DFT results

PbGe in R-3m by PBE -> unit-cell volume (hexagonal axes, Z = 6) 362.1 Å³
ordered PdGe$_{0.5}$Si$_{0.5}$ in Pmn2$_{1}$, orthorhombic by r2SCAN -> unit-cell volume 123.7 Å³, number of atoms in the cell 8
AgCdF₃ in Pnma by r2SCAN -> unit-cell volume (Z = 4) 294.6 Å³
mercury(II) metavanadate (HgV$_{2}$O$_{6}$) in Pbcn, orthorhombic by r2SCAN+rVV10 -> unit-cell volume (Z = 4) 404.3 Å³
Al5NAs4 in R3m by BEEF-vdW -> unit-cell volume (hexagonal axes) 628.2 Å³, number of formula units Z 3
PtPd3 in I4/mmm by PET-OMAD-S (machine-learned potential) -> unit-cell volume (8 atoms) 116.9 Å³
CaSn$_{2}$P$_{2}$ in P-3m1, trigonal by r2SCAN -> unit-cell volume 131.8 Å³, number of formula units Z 1
LaTi2Al20 in Fd-3m by vdW-DF3-opt2 -> unit-cell volume 3180 Å³, number of atoms in the cell 184
Mo$_{3}$S$_{4}$Se$_{2}$ in Cm, monoclinic by PBE+D3(BJ) -> unit-cell volume (Z = 2) 325.0 Å³, volume per atom 18.06 Å³
ZrNbTa$_{2}$Ge$_{2}$ in P4mm, tetragonal by GAM -> unit-cell volume 106.9 Å³, number of formula units Z 1, volume per atom 17.81 Å³
MoPtAu in Cmmm, orthorhombic by LDA -> unit-cell volume (12 atoms) 184.0 Å³
AgCuGeSe$_{3}$ in Cc, monoclinic by HSE06 -> unit-cell volume (Z = 4) 571.2 Å³
zinc silicon nitride (ZnSiN$_{2}$) in P-6m2, hexagonal by PBE -> unit-cell volume 41.39 Å³, number of formula units Z 1, volume per atom 10.35 Å³
Al5PAs4 in R3m by PBE -> unit-cell volume (hexagonal axes) 689.4 Å³, number of atoms in the cell 30
Zr2Ag3 in I4/mmm by LDA -> unit-cell volume (10 atoms) 181.6 Å³, volume per atom 18.16 Å³
Ga$_{3}$AsP$_{2}$O$_{12}$ in C2, monoclinic by SevenNet-0+D3(BJ) (machine-learned potential) -> unit-cell volume (36 atoms) 477.7 Å³
TaNb$_{2}$Sn in P-4m2, tetragonal by r2SCAN -> unit-cell volume 297.8 Å³, number of formula units Z 4
Ta$_{2}$NbO$_{7}$F in Cmmm, orthorhombic by r2SCAN -> unit-cell volume 265.3 Å³, number of formula units Z 2, volume per atom 12.06 Å³
VSi2 in I4/mmm by TPSS -> unit-cell volume (Z = 2) 75.12 Å³
SnSi7 in Cm by PBEsol -> unit-cell volume 345.3 Å³, number of formula units Z 2
SrPt$_{6}$B$_{4}$ in P-3m1, trigonal by r2SCAN -> unit-cell volume 172.9 Å³, number of atoms in the cell 11, volume per atom 15.72 Å³
Cs$_{2}$AuCuO$_{2}$ in C2/m, monoclinic by PBE -> unit-cell volume 362.8 Å³, number of atoms in the cell 12, volume per atom 30.23 Å³
ordered GeS$_{0.5}$Se$_{1.5}$ in P-1, triclinic by rVV10 -> unit-cell volume (12 atoms) 277.6 Å³, volume per atom 23.13 Å³
Ca$_{2}$Pd$_{6}$P$_{3}$ in P-62m, hexagonal by r2SCAN -> unit-cell volume (11 atoms) 189.2 Å³